First-principles data

Crystal  Symmetry  Case  Theory  Result
cubic Fe3Co4Ge  Im-3m, #229  double counting: fixed, kelvin: 600  PBEsol+DMFT at 600 K with a fixed double counting, paramagnetic  DMFT-calculated electronic gap of the paramagnet 0.0 eV; DMFT long-time local moment along one axis in the paramagnetic state, maximum over sites 2.5 μB; largest equal-time local moment along one axis in DMFT 2.73 μB
orthorhombic NaV2O4  Cmcm, #63  double counting: following, kelvin: 600  PBEsol+DMFT at 600 K, paramagnetic  DMFT-calculated electronic gap of the paramagnet 0.0 eV; DFT+DMFT mass enhancement factor 2.8; DMFT electronic specific heat coefficient per formula unit 66.5 mJ/(mol K²); DMFT long-time local moment along one axis in the paramagnetic state, maximum over sites 1.0 μB; largest equal-time local moment along one axis in DMFT 1.77 μB
orthorhombic MnRhSi  Pnma, #62  -  PBEsol+DMFT at 600 K with a fixed double counting, paramagnetic  DMFT-calculated electronic gap of the paramagnet 0.0 eV; largest equal-time local moment along one axis in DMFT 3.62 μB; DMFT long-time local moment along one axis in the paramagnetic state, maximum over sites 3.4 μB
CsCr2OS2  Pmma  double counting: fixed, kelvin: 600  PBEsol+DMFT at 600 K with a fixed double counting, paramagnetic  DMFT-calculated electronic gap of the paramagnet 0.0 eV; DMFT long-time local moment along one axis in the paramagnetic state, maximum over sites 3.5 μB; largest equal-time local moment along one axis in DMFT 3.69 μB